Calculated properties

ScNbN₂ (R-3m, no. 166)
functional: DFT (r2SCAN)
magnetic moment: 0.00 μB per formula unit